When GaSbO4 (tetragonal, P42/mnm) is measured, the density is 6.54 g/cm³ (powder, experimental density). We ran DFT-r2SCAN on GaSbO4 (gallium antimonate) [I4_1md, No. 109] and found that its shear modulus is 110 GPa, its E is 283 GPa, its Poisson ratio is 0.28, its D_calc is 6.58 g/cc, its bulk modulus B is 211 GPa and its universal anisotropic index is 1.2.
We ran DFT-PBEsol on UCo4In [F-43m, No. 216] (remark: doubtful) and found that its maximum spin magnetic moment on a single atom is 0.794 μ_B.
We ran HSE06 + SOC on Ba2SrGa2As4 [C2/m, No. 12] and found that its electrical conductivity divided by relaxation time (undoped, third-best conducting axis, 300 K) is 0.00020 ×10¹⁸ per Ω m s, its electrical conductivity divided by relaxation time (undoped, third-best conducting axis, 600 K) is 0.038 ×10¹⁸ per Ω m s and its electrical conductivity divided by relaxation time (undoped, third-best conducting axis, 900 K) is 0.25 ×10¹⁸ per Ω m s.
When (C10H10N2I)(PF6) [C2/m, No. 12] is calculated with r²SCAN+rVV10, the hole mass along the a-axis is 0.73 mₑ and the b-axis hole effective mass is 3.1 mₑ.
When Mg3Pb3Se5Te [P3m1, No. 156] is calculated with HLE16, the electron effective mass is 1.02 mₑ.
When CaPbTe2 [P4/mmm, No. 123] is calculated with Boltzmann equation in r²SCAN, the ratio of coherence conductivity κc to total lattice thermal conductivity κL at 300 K (BTE with the r2SCAN functional) is 4.44 %, the anisotropy factor κ_lat(max)/κ_lat(min) at T = 300 K from the BTE with the r2SCAN meta-GGA is 1.09, the κ_lat along the lowest-conductivity axis (T = 300 K, BTE, r²SCAN) is 2.22 W/(m·K), the r2SCAN average phonon linewidth-to-frequency ratio at 300 K is 4.0 % and the avg. lattice thermal conductivity (LTC) at 300 K with the r2SCAN meta-GGA is 2.28 W/(m·K).
When Na2Zn(PO4)(OH) [P2_1/c, No. 14] (300 K) is calculated with DFT-r2SCAN, the volumetric specific heat at constant volume is 2.41 MJ/(m³ K).
When RbHg2ZnF8 [P-1, No. 2] is calculated with DFT-r2SCAN, the ΔEf is -1.94 eV per atom.
When electrons in Na2S2O8 [P-1] is calculated with r²SCAN + SOC (remark: The electrons are so heavy that they may hop rather than move in bands, which the calculation assumes), the thermopower at 900 K for a doping level of 1e+18 cm⁻³ is -807 uV/K, the thermopower at 900 K for a doping level of 1e+19 cm⁻³ is -609 uV/K, the thermopower at 900 K for a doping level of 1e+20 cm⁻³ is -410 uV/K and the thermopower at 900 K for a doping level of 1e+21 cm⁻³ is -206 uV/K.
We ran DFT-HSE06 on C20H12MnN2O4 [C2/c] and found that its computed smallest direct band-gap energy Eg,dir is 2.63 eV.
When a W dopant on a Zn site (WZn) (site 1 of 3) in tetragonal trizinc diphosphide (1 of 24 replaced) is calculated with DFT-PBEsol, the substitutional energy is 2.05 eV.
We ran r²SCAN+rVV10 on BaGa4Se7 [Pmn21] and found that its electron effective mass is 0.44 mₑ.
We ran DFT-r2SCAN on RbEuBeF6 [P2_1/m, No. 11] and found that its hull distance is 0.0 meV atom⁻¹, its cohesive energy is 5.00 eV per atom and its D_calc is 4.67 g/cc.
We ran DFT-r2SCAN on Bi2Cu5B4O14 [P-1, No. 2] and found that its density-of-states mass of conduction electrons is 9.0 mₑ, its NC (300 K) is 6.7e+20 per cm³, its energy distance to the next-lowest conduction band with the same spin orientation is 0.09 eV, its E_CBM(opposite spin) − E_CBM is 0.04 eV, its hole mass is 5.8 mₑ and its effective hole mass for density of states calculations is 9.1 mₑ.
We ran PET-OMAD-S (machine-learned potential) on Zr4V3CrGe4 [C2/m, No. 12] (external pressure of 10 GPa) and found that its cell volume per atom is 15.3 Å³ per atom.
We ran r²SCAN + SOC on SrBiO2F [P21/m] and found that its VB spin splitting is 0.00 meV, its valence-band spin-splitting constant is 0.00 eV Å, its spin-splitting energy ΔE (CB) is 0.00 meV and its linear spin-splitting coefficient of the conduction band is 0.00 eV Å.